Compound & Space group & Functional & Remark & Result \\
\hline
tin monophosphide & I4/mmm & r2SCAN meta-GGA & - & magnetic moment 0.00 μB per formula unit \\
copper nickel tungsten sulfide Cu$_{2}$NiWS$_{5}$ & P1 & r2SCAN+rVV10 & - & total spin moment 0.00 μB/formula unit \\
U-Cu-In compound U$_{2}$Cu$_{2}$In & P4/mbm & rev-vdW-DF2+SOC & not the ground state & magnetic moment per formula unit 5.15 μB \\
tungsten trioxide & P6$_{3}$cm & HSE06 hybrid DFT & - & net magnetic moment per formula unit 0.00 μB \\
lutetium tin oxide Lu$_{2}$SnO$_{4}$ & P2$_{1}$/c & r2SCAN+rVV10 & - & magnetic moment 0.00 μB per formula unit \\
AsSbTe$_{3}$ & C2/m & r2SCAN+rVV10 & - & magnetic moment 0.00 μB/formula unit \\
iron ruthenium silicide FeRu$_{5}$Si$_{4}$ & P4/mmm & optB88-vdW & not the ground state & net magnetic moment 3.71 μB per formula unit \\
LaHBr2 & R3m & vdW-DF-cx & - & net moment per formula unit 0.00 μB \\
MnP-type chromium arsenide & - & GGA-PBE & in its own antiferromagnetic order & net magnetic moment per formula unit 0.00 μB \\
La2GeP2O2 & P-4m2 & GGA-PBE & - & total spin moment per formula unit 0.00 μB \\
Fe4Co3NiPt4 & Imm2 & GAM & another spin order may be lower & total spin moment 19.91 μB per formula unit \\
calcium mercury telluride CaHgTe$_{2}$ & C2/m & r2SCAN+rVV10 & - & total magnetic moment 0.00 μB per formula unit \\
molybdenum nickel silicide Mo$_{9}$NiSi$_{6}$ & Cm & r2SCAN+rVV10 & - & net magnetic moment 0.00 μB/formula unit \\
Rb3Cu8S6 & C2/m & GGA-PBE & - & net moment 0.00 μB/formula unit \\
Al$_{2}$BCuGeN$_{8}$Si$_{2}$Zn & Pc & HSE06 hybrid DFT & - & magnetic moment 0.00 μB/formula unit \\
nickel iron aluminum sulfide NiFeAl$_{2}$S$_{5}$ & Cm & r2SCAN+rVV10 & - & net magnetic moment 0.00 μB per formula unit \\
gadolinium ruthenium silicide Gd$_{3}$Ru$_{2}$Si$_{3}$ & Cmcm & r2SCAN meta-GGA & - & total spin moment per formula unit 0.00 μB \\
MgMnCo2 & P4/mmm & r2SCAN meta-GGA & another spin order may be lower & magnetic moment 4.06 μB per formula unit \\
CdCl2-type cobalt chloride & R-3m & HSE06 hybrid DFT & other calculations of this phase find no net moment & magnetic moment 3.0 μB per formula unit \\
terbium copper germanide TbCuGe & P6$_{3}$mc & r2SCAN meta-GGA & 4f moments left out & total spin moment 0.00 μB/formula unit \\
lead molybdenum fluoride PbMoF$_{6}$ & P312 & OFR2 & another spin order may be lower & magnetic moment 2.0 μB per formula unit \\
indium molybdenum nitride InMo$_{3}$N$_{5}$ & P-1 & r2SCAN meta-GGA & - & net moment 0.00 μB per formula unit \\
HfTi2VS8 & Pmmm & r2SCAN meta-GGA & another spin order may be lower & total magnetic moment per formula unit 1.02 μB \\
titanium chromium silicide TiCrSi & P4/nmm & r2SCAN meta-GGA & - & total magnetic moment 0.00 μB/formula unit \\
cobalt aluminum oxide CoAlO$_{3}$ & R3c & r2SCAN+U & - & total spin moment 0.00 μB per formula unit \\
erbium copper germanide ErCuGe & P6$_{3}$/mmc & r2SCAN-L & another spin order may be lower & net magnetic moment 2.82 μB per formula unit \\
Th-Au-Bi compound ThAuBi & P-6m2 & r2SCAN+rVV10 & - & net magnetic moment per formula unit 0.00 μB \\
Ce3Rh7Sb4 & C2/m & r2SCAN meta-GGA & the magnetic order is undecided & total magnetic moment 1.08 μB per formula unit \\
strontium hafnium manganese oxide Sr$_{2}$HfMnO$_{6}$ & P4/mmm & GGA-PBE & not the ground state & net magnetic moment 3.02 μB/formula unit \\
Y-Ni-Zn compound Y$_{2}$Ni$_{3}$Zn$_{14}$ & R-3m & r2SCAN meta-GGA & - & net moment 0.00 μB per formula unit \\
Mn$_{3}$O$_{10}$Se$_{3}$ & C2/m & r2SCAN+U & - & net moment per formula unit 3.01 μB \\
CaHfCo5Ni5 & Cmm2 & GGA-PBE & another spin order may be lower & total spin moment 8.09 μB per formula unit \\